Calculated properties

| crystal | symmetry | method | result |
|---|---|---|---|
| CuZn2AlTe4 | I-42m | HSE06 | ε_inf 7.59; optical refractive index 2.75; Δn 0.002; sub-bandgap reflectance 0.218; electronic polarisability 36.2 Å³ per formula unit |
| Sc5Rh6Sn | Immm | r2SCAN | unscreened free-electron (Drude) plasma energy 3.15 eV; minimum principal-axis bare plasma energy ħω_p,min 3.06 eV; lowest plasmon energy 12.45 eV; localised surface plasmon Q factor (−ε_1/ε_2) for 633 nm light 0.23; total solar absorptance of an opaque surface 46 %; visible light transmission (VLT) through a 10 nm film 40 % |
| LaRhGe2 | Immm | r2SCAN | N_5d(E_F) of La in states/(eV·La atom) 0.40; N_4f(E_F) of La in states/(eV·La atom) 0.060; N_4d(E_F) of Rh in states/(eV·Rh atom) 0.35; N_4s(E_F) of Ge in states/(eV·Ge atom) 0.019; N_4p(E_F) of Ge in states/(eV·Ge atom) 0.26 |
| Ni3RhPt4 | I4/mmm | r2SCAN | ε_2^inter(3 eV) 13; ε_2^inter(5 eV) 5.0 |
| CoPdSe4 | P21/c | r2SCAN | mean Bader charge on cobalt atoms 0.61 e; mean Bader charge on palladium atoms 0.24 e; mean Bader charge on selenium atoms -0.21 e |
| Ni12GeSb3 | P4/mmm | r2SCAN | n(Sb 5s) per atom summed over filled states 1.6; normalized first moment of the occupied Sb 5s projected density of states about E_F -11.17 eV; n(Sb 5p) per atom summed over filled states 3.5; normalized first moment of the occupied Sb 5p projected density of states about E_F -5.58 eV |
| VMn4Ga | C2/m | r2SCAN | n(Ga 4p) per atom summed over filled states 3.0; normalized first moment of the occupied Ga 4p projected density of states about E_F -3.44 eV |
| CdBe3Te4 | P-4m2 | r2SCAN | calculated direct band gap 2.24 eV |
| SiGeC2 | P3m1 | PBEsol | harmonic mean of the directional hole effective masses 0.571 m_e |
| Mn3Co2RhAs3 | Amm2 | r²SCAN+SOC | spin magnetisation 0.91 T |
| CuZnGaS3 | C222 | r2SCAN | heat of formation -0.80 eV atom⁻¹ |
| Ba2OSe | I-42d | r²SCAN+rVV10 | barium electric field gradient (V_zz) 16.2 ×10²¹ V/m²; Ba quadrupolar asymmetry parameter η_Q 0.83; abs(C_Q) for Ba 92.4 MHz; Ba NQR frequency ν_NQR (highest line) 51.3 MHz; oxygen electric field gradient (V_zz) 0.71 ×10²¹ V/m²; O quadrupolar asymmetry parameter η_Q 0.00 |